| crystal | theory | remark | thermoelectric power (TEP) at room temperature [μV K⁻¹] |
|---|---|---|---|
| amorphous Zr58N34Pd8 | r2SCAN | a learned potential made the glass; some cells are partly ordered; not converged | -2.0 |
| a-Ni0.7Si0.3 | r2SCAN | a learned potential made the glass; not converged | 5.2 |
| amorphous W50B40Ti10 | r2SCAN | a learned potential made the glass; not converged | -1.2 |
| a-Ni0.5B0.3W0.2 | r2SCAN | a learned potential made the glass; not converged | 2.3 |